Simulation summary

At the r²SCAN+U shifted to the HSE06 gap level, triclinic magnesium zinc manganese oxide (MgZn6Mn12O24) in P1 shows a computed absorption onset energy minus bandgap of 0.41 eV, a direct absorption edge (α = 10 μm⁻¹) of 3.22 eV, an α_dir(589 nm) of 0.00 per μm and an ideal solar cell efficiency η (thickness L = 0.5 μm, direct absorption) of 9.3 %.

At the PBEsol level, Hf2Ti2MoIr3 in I-4m2 shows an E_form of -0.77 eV atom⁻¹.

At the r²SCAN+rVV10 with HSE06 band edges level, arsenic on the phosphorus site (As_{P}) in CuPt-ordered InAs0.5P0.5 in R3m (in the growth that favours it most) (remark: Its formation energy is below zero at every Fermi level, so either the crystal takes up this defect in bulk, or a competing phase that would limit it isn't listed) shows a formation energy with the Fermi level at midgap of -0.18 eV.

At the r²SCAN+rVV10 level, triclinic Bi2SO5 in P1 shows an E_form of -1.46 eV atom⁻¹.

According to WC, NbCoSi in F-43m has a computed energy band gap of 0.84 eV.

At the r²SCAN level, orthorhombic Sc2Pt2CuZn intermetallic in Ibam shows an Im ε_inter at ħω = 0.5 eV of 47, an Im ε_inter at ħω = 0.75 eV of 43, an Im ε_inter at ħω = 1 eV of 40, an Im ε_inter at ħω = 1.25 eV of 29, an Im ε_inter at ħω = 1.5 eV of 22 and an Im ε_inter at ħω = 2 eV of 20.

At the r²SCAN level, tetragonal MoPd4 intermetallic in I4/m (+3% biaxial strain in the (001) plane) (remark: without LO-TO splitting) shows a highest optical phonon frequency at Γ of 205 1/cm.

At the r²SCAN level, orthorhombic hafnium aluminum oxide (Hf3AlO) in Cmcm shows an Im ε_inter at ħω = 0.5 eV of 45, an Im ε_inter at ħω = 0.75 eV of 39, an Im ε_inter at ħω = 1 eV of 29, an Im ε_inter at ħω = 1.25 eV of 22, an Im ε_inter at ħω = 1.5 eV of 18 and an Im ε_inter at ħω = 2 eV of 16.

According to HSE06, LiRhS2 in R-3m has a computed Eg^dir of 2.23 eV.

According to the study of a defect (r²SCAN+rVV10, against HSE06's band edges), the oxygen interstitial (O_{i}) in monoclinic tin telluride (Sn2Te5) in C2/m has a formation energy of the defect with the Fermi level at mid-gap, under growth conditions that favour it of 1.41 eV and an energy to form the interstitial from its elemental reservoir at a mid-gap Fermi level of -1.23 eV.

At the r²SCAN+rVV10 level, tetragonal zirconium telluride (ZrTe) in P4/nmm shows a λ at the reflectance dip of 420 nm and a reflectance at the dip minimum of 34 %.

At the r²SCAN+rVV10 level, an orthorhombic Cu2MgSiSe4(010) slab in Pmn21 shows a surface ionization energy of 5.14 eV.

At the r²SCAN level, monoclinic Au4In intermetallic in C2/m shows an E_form of -0.11 eV atom⁻¹.

At the LDA level, orthorhombic Sr2ScBiSn2O9 in Cmmm (remark: doubtful: it includes the strain energy of another functional's geometry) shows an E_form of -2.52 eV atom⁻¹.

At the PBEsol+SOC level, Cs2KVBr6 in Fm-3m (spins alternating (001) planes) shows a maximum local spin moment of 1.888 Bohr magnetons and a maximum absolute site-resolved orbital moment m_orb of 0.151 Bohr magnetons.

At the PBEsol level, a neutral barium interstitial (Ba_{i}) in monoclinic Ba3Pt7Pd2 intermetallic in C2/m (36-atom cell, from the pure elements) (remark: doubtful: a label or description may not fit the structure that was computed) shows a defect formation energy of 3.22 eV.

According to r²SCAN+rVV10, C13H11CuN3O2S in P-1 has a zz component of the Cu electric-field-gradient tensor in its principal axis system of -14.9 ×10²¹ V/m², an electric field gradient asymmetry η at the copper nucleus of 0.07, a magnitude of CQ(Cu) of 79.4 MHz, a maximum copper nuclear quadrupole resonance (NQR) frequency of 39.7 MHz, a zz component of the S electric-field-gradient tensor in its principal axis system of 21.3 ×10²¹ V/m² and an electric field gradient asymmetry η at the sulfur nucleus of 0.06.

According to r²SCAN with HSE06 band edges, a fluorine-on-sulfur substitution (F_{S}) in orthorhombic sodium copper titanium sulfide (NaCuTiS3) in Pnma (site 4c at 0.09 0.25 0.57, in the growth that favours it most) has a formation energy at the VBM for charge state +1 of 0.14 eV.

At the r²SCAN level, orthorhombic strontium yttrium indium sulfide (Sr2YInS5) in Cmc21 shows a me* of 0.41 m0.

At the r²SCAN+rVV10 level, Y6PTe3Se2 in C2/m shows a distance between the nearest yttrium and phosphorus atoms of 2.72 angstrom, a distance between the nearest yttrium and selenium atoms of 2.88 angstrom and a distance between the nearest yttrium and tellurium atoms of 3.08 angstrom.

According to r²SCAN, a (10-12) slab of hexagonal potassium iridium oxide (KIrO2) in P63/mmc has a surface energy σ of 1.15 J m-2.

According to r²SCAN, rhombohedral aluminum molybdenum sulfide (AlMo4S8) in R3m has an E_form of -1.00 eV atom⁻¹.

According to rVV10, triclinic Sc2SnSi3O11 in P1 (remark: doubtful) has an orientationally averaged effective hole mass (harmonic average) of 5.162 m0.

At the rVV10 level, trigonal nickel sulfide (NiS2) in P-3m1 shows a lowest ω_opt(Γ) (< 0 if imaginary) of 216.5 1/cm.